Al<sub>2</sub>RhRu in P4/mmm | r2SCAN meta-GGA | PDOS(E<sub>F</sub>) of ruthenium 4d orbitals per eV per atom of Ru 0.55 | PDOS(E<sub>F</sub>) of rhodium 4d orbitals per eV per atom of Rh 0.28 | PDOS(E<sub>F</sub>) of aluminum 3p orbitals per eV per atom of Al 0.12
NpPb<sub>2</sub>Rb<sub>3</sub>S<sub>6</sub> in C2/m | r2SCAN+rVV10 shifted to the HSE06 gap | refractive index n (λ → ∞) 2.50 | high-frequency relative permittivity 6.24 | refractive index at 589 nm 2.74 | optical anisotropy Δn in the long-wavelength limit 0.316 | optical birefringence at 589 nm 0.416 | photon energy at which the direct absorption coefficient reaches 1 μm⁻¹ 1.51 eV
Pt5Sn2 in P4/mmm, +2% uniaxial strain along [110] | HSE06 hybrid DFT | N(E) within ~0.2 eV of E<sub>F</sub> 0.155 states/eV per atom
VSrSb<sub>2</sub> in R-3m | MACE-MPA-0 (machine-learned potential) (remark: doubtful: it relaxed to a cell whose proportions differ from the given one's by over 8%) | enthalpy of formation -0.38 eV per atom
ZnNi<sub>3</sub>Si<sub>2</sub> in P1 | r2SCAN meta-GGA | density of states at the Fermi level 0.32 per eV per atom
CeRhNiSnSb in P4/nmm | PET-OMat-S (machine-learned potential) | enthalpy of formation -0.68 eV per atom
Na4CeDy3S8 in R-3m | r2SCAN meta-GGA | energy separation to the next valence band of the same spin 2.05 eV | energy distance to the opposite-spin VBM 2.03 eV
GaIn<sub>2</sub>Pd<sub>8</sub> in Immm | r2SCAN meta-GGA | average Bader charge of Pd -0.29 e | average Bader charge of In 0.80 e | average Bader charge of Ga 0.68 e
CsNaGe2F6 in Pm | HSE06+BSE | binding energy E<sub>bind</sub> of the lowest momentum-direct exciton 1.894 eV | lowest dipole-allowed exciton energy 3.268 eV | BSE refractive index at 589 nm 1.655
Ge<sub>5</sub>Si<sub>11</sub> in P1, arsenic at the germanium position (As<sub>Ge</sub>), Wyckoff 1a (0.0, 0.87, 0.37), at the chemical potential limit that most favors the defect | r2SCAN with HSE06 band edges (remark: further charges may be stable) | formation energy with the Fermi level at midgap 0.47 eV
Sn3Bi2 in Immm | r2SCAN+rVV10 | reflectance at a wavelength of 450 nm 81 % | reflectance at a wavelength of 550 nm 80 % | reflectance at a wavelength of 633 nm 79 % | reflectance at a wavelength of 650 nm 80 %
spinel Sc<sub>2</sub>MgTe<sub>4</sub> | r2SCAN+rVV10 | density ρ 4.74 g/cm3 | ΔE vs. competing phases 8 meV/atom | cohesive energy (E<sub>coh</sub>) 4.21 eV per atom
CuMoO4-III in P-1 | r2SCAN meta-GGA | average Bader charge of Cu 1.31 e | average Bader charge of Mo 2.81 e | average Bader charge of O -1.03 e
InSbO<sub>3</sub> in R-3 | r2SCAN+rVV10 | conduction-band density-of-states effective mass 5.3 m0 | N<sub>C</sub> (300 K) 3.1e+20 per cm³ | energy offset of the second conduction band from the first 0.42 eV | hole effective mass m<sub>h</sub>* 2.6 m0 | m*<sub>DOS</sub>,h 8.3 m0 | effective density of states in the valence band at 300 K 6e+20 per cm³
CuFeSb<sub>2</sub> in P-3m1 | r2SCAN meta-GGA | maximum local spin magnetic moment μ<sub>spin</sub> within a sphere 2.59 μ_B
Cu<sub>2</sub>Pt<sub>6</sub>Fe in P4<sub>2</sub>/mnm | HSE06 hybrid DFT | calculated bandgap 0.00 eV